PBEsol+DMFT run on NbAl3 (niobium trialuminide) (R-3m, no. 166) finished: Sommerfeld coefficient = 5.388 mJ/(mol K²)
DFT-r2SCAN run on Ta3CS3 (P21/m, no. 11) finished: convex hull distance ΔE_hull = 60 meV atom⁻¹, atomisation energy per atom = 6.79 eV/atom, total density of states (TDOS) at EF = 0.27 per eV per atom, band value of the electronic specific heat coefficient = 4.41 mJ/(mol K²), crystal density = 9.54 g cm⁻³, formation energy per atom including spin-orbit coupling = -1.024 eV/atom